Calculated properties

[DFT-r2SCAN] Al2UO6 (P42/mnm): V/N = 10.7 Å³ per atom
[DFT-PBEsol] KBaRuH7 (P-421m): E_f = -0.41 eV per atom
[DFT-r2SCAN] KBa2Nb3O10 (Amm2): calculated density = 5.42 g/cm^3, formation energy with respect to competing phases = 22 meV/atom, E_coh per atom = 6.33 eV per atom
[DFT-PBE] ScZnAl (R-3m): V/N = 17.6 Å³ per atom
[PET-OMat-S+D3(BJ) (machine-learned potential)] skippenite (Bi2Se2Te) (R-3m), two-dimensional structure, number of layers: 1: energy of cleavage = 0.35 J m-2
[DFT-PBEsol] GaBP2 (P-4m2), at the lattice parameters of GaBAs2: lowest ω_opt(Γ) (< 0 if imaginary) = 174.3 cm^-1
[DFT-PBEsol] LiSnS2 (Fd-3m): V/N = 18.9 Å³ per atom
[r2SCAN+rVV10] HgAsO3 (P-31m) (remark: without LO-TO splitting): highest Γ-point phonon frequency = 744 cm^-1
[a learned potential, quasi-harmonic to first order, on a structure that the potential relaxed and DFT didn't] NaAgS (Cmcm): MLIP-predicted CLTE at T = 300 K, averaged over the three axes = 31.2 ppm/°C, mean Grüneisen constant at 300 K using a machine-learned force field = 1.35, MLIP-predicted isochoric thermal pressure coefficient at 300 K = 2.55 MPa/K, a-axis CTE at 300 K (MLIP) = 32.6 ppm/°C, linear thermal expansion coefficient along the b axis at 300 K from a machine-learned potential = -1.7 ppm/°C, αc (300 K, MLIP) = 62.8 ppm/°C
[DFT-HSE06] BaGaSnH (P3m1): V/N = 24.2 Å³ per atom
[DFT-r2SCAN] TlScS2 (R-3m): optical permittivity ε_opt = 7.83, frequency of the lowest-lying optical mode = 52 cm^-1, frequency of the highest optical mode at the Γ point (LO–TO splitting included) = 364 cm^-1, maximum principal refractive index n_max = 2.90, largest principal component of the Born dynamical charge on scandium = 4.41 e
[perturbation theory (r2SCAN)] defect chalcopyrite ZnGa2Se4 (I-4), temperature: 300, bands: hse06, carriers: holes, doping: 19: optical dielectric constant (AMSET input) = 6.8